Computed values

Crystal & Space group & Theory & Remark & Result \\
\hline
Rb$_7$V$_2$Cl$_4$F$_7$ & No. 139 & r2SCAN+U & - & magnetic moment 0.00 μB per formula unit \\
Y4Co4Ga & C2/m & DFT (r2SCAN) & the magnetic order is undecided & net magnetic moment 3.35 μB/formula unit \\